Simulation summary

With r2SCAN, we obtain for Ca2Cu3ZnAl4 (P-4m2) a bulk modulus B of 75 GPa.
Calculations on PdScSi (#189) with r2SCAN yield a bulk modulus B of 141 GPa.